First-principles data

crystal	theory	unit cell volume [Å³]	number of atoms in the cell
monteponite (cadmium monoxide)	DFT (LDA)	99.32	8